crystal & symmetry & method & result \\
\hline
InLuCsF$_{7}$ & Amm2 & SevenNet-0 (machine-learned potential) & unit cell volume 336.2 Å³; number of formula units Z 2; volume per atom 16.81 Å³ \\
MgBaSi & P4/nmm & r2SCAN & unit cell volume (6 atoms) 170.0 Å³; volume per atom 28.33 Å³ \\
MgInCH & P4/mmm & PBEsol & volume of the unit cell 50.20 Å³; number of atoms in the cell 4 \\
Ca$_{6}$SeTe$_{2}$S$_{3}$ & C2 & r²SCAN+D3(BJ)-ATM & unit cell volume (24 atoms) 630.6 Å³ \\
CdK$_{2}$Cl$_{2}$Br$_{2}$ & I4/mmm & vdW-DF-cx & volume of the unit cell (Z = 2) 442.7 Å³ \\
Sr2MgS3 & P-3m1 & r²SCAN+D3(BJ) & volume of the conventional unit cell 141.6 Å³; number of formula units Z 1 \\
ZnCu$_{2}$GeTe$_{3}$Se & Cm & r2SCAN & volume of the unit cell (16 atoms) 412.6 Å³ \\
InPtLa & P$\bar{6}$2m & r2SCAN & unit cell volume (Z = 3) 216.2 Å³ \\